DFT results

In₂Ga₃PAs₄ [R3m]
functional: r2SCAN
cell volume V (hexagonal axes): 734.9 Å³
number of formula units Z: 3
volume per atom: 24.50 Å³

Ta₂MoAu [Fm-3m]
functional: LDA
cell volume V (16 atoms): 264.2 Å³

K₁₃Cu₁₅Te₁₄ [P1]
functional: HSE06+D3
cell volume V: 1102 Å³
number of formula units Z: 1
volume per atom: 26.25 Å³

Zr₂Ta₂SiGe [Cmcm]
functional: r2SCAN
cell volume V: 441.4 Å³
number of formula units Z: 4

CsRbSn₂Br₆ [R32]
functional: MS0
cell volume V (hexagonal axes, 30 atoms): 1162 Å³

Ba2MgF6 [I4/mmm]
functional: PET-MAD-S 1.6 (machine-learned potential)
cell volume V: 265.3 Å³
number of formula units Z: 2
volume per atom: 14.74 Å³

LiNbO3-type ZnSnO₃
functional: LDA
cell volume V (hexagonal axes, 30 atoms): 327.8 Å³

rock-salt CsBr
functional: PBE
cell volume V: 403.2 Å³
number of atoms in the cell: 8
volume per atom: 50.39 Å³

CeSi3N5 [P212121]
functional: r2SCAN
cell volume V (36 atoms): 422.6 Å³

MnN [F-43m]
functional: r²SCAN+rVV10
cell volume V: 86.80 Å³
number of atoms in the cell: 8

beta-NbPt₃
functional: revPBE+D3
cell volume V (Z = 4): 242.9 Å³
volume per atom: 15.18 Å³

LaAg₅Te₄ [C2/m]
functional: r²SCAN-L
cell volume V: 579.8 Å³
number of formula units Z: 2
volume per atom: 28.99 Å³

Sr₄Ga₁₀Sn₁₃ [I-43m]
functional: PBEsol
cell volume V: 1488 Å³
number of atoms in the cell: 54
volume per atom: 27.56 Å³

Na₂LaSbTe₃S [Pm]
functional: r2SCAN
cell volume V: 252.3 Å³
number of atoms in the cell: 8
volume per atom: 31.54 Å³

Cd₉Zn₂HgS₁₂ [Cm]
functional: r2SCAN
cell volume V: 1173 Å³
number of atoms in the cell: 48
volume per atom: 24.44 Å³

CsGeI₃ [P4/mbm]
functional: PET-OMat-S+D3(BJ) (machine-learned potential)
cell volume V (Z = 2): 412.3 Å³
volume per atom: 41.23 Å³

Bi₃Sb₂Te₂ [C2/m]
functional: SevenNet-0 (machine-learned potential)
cell volume V (Z = 2): 508.6 Å³

V2NbGa2 [P4/mbm]
functional: PBEsol
cell volume V (10 atoms): 146.2 Å³

LiFeBO₃ [P6₃/m]
functional: r²SCAN+U
cell volume V (Z = 2): 117.7 Å³

HfMoB₂ [Amm2]
functional: PBEsol
cell volume V: 89.77 Å³
number of formula units Z: 2

HgGeS [P2₁/m]
functional: r²SCAN+rVV10
cell volume V: 145.6 Å³
number of formula units Z: 2
volume per atom: 24.26 Å³

MgTa₂O₆ [C2/m]
functional: SevenNet-0 (machine-learned potential)
cell volume V (Z = 2): 229.6 Å³

NbC [P6₃/mmc]
functional: PBEsol
cell volume V (4 atoms): 43.87 Å³
volume per atom: 10.97 Å³

ordered Ge₂.₅Sn₁.₅C₃ [Cm]
functional: HSE06
cell volume V (28 atoms): 453.6 Å³

K₂SnBi [Pbcm]
functional: r²SCAN+rVV10
cell volume V (16 atoms): 582.2 Å³
volume per atom: 36.39 Å³

LaGdH₆ [R-3m]
functional: PBE
cell volume V (hexagonal axes): 237.6 Å³
number of formula units Z: 3

BiSb₂Te₃ [P-3m1]
functional: rev-vdW-DF2
cell volume V (12 atoms): 397.7 Å³

EuMg₂Si₂ [I4/mmm]
functional: r2SCAN
cell volume V: 214.9 Å³
number of formula units Z: 2
volume per atom: 21.49 Å³

MgAs₂O₄ [P2₁]
functional: PBE
cell volume V: 229.2 Å³
number of formula units Z: 2

Mg₂GeZnO₄ [Pmm2]
functional: PBEsol
cell volume V: 87.40 Å³
number of atoms in the cell: 8

La₃RuSi [Pm-3m]
functional: SOGGA
cell volume V: 147.3 Å³
number of atoms in the cell: 5

Sc₂MnSi₂ [P4/mbm]
functional: r2SCAN
cell volume V: 171.7 Å³
number of formula units Z: 2